Computed values

CuRe$_2$O$_8$·4H$_2$O in P$\bar{1}$ by HSE06 hybrid DFT → calculated band gap E$_g$ 4.76 eV
Fe$_2$Co$_9$Ru in P$\bar{3}$m1 by r2SCAN meta-GGA → calculated band gap E$_g$ 0.00 eV